Computed values

A F-site vacancy (V_F) in TiLiF5 [C2/c, No. 15] (8f site, fractional coordinates 0.03, 0.26, 0.46) was studied in HSE06 (remark: further charges may be stable), where its (+/0) defect level above the top of the valence band equals 4.93 eV and its donor ionization energy (+/0) equals 1.45 eV.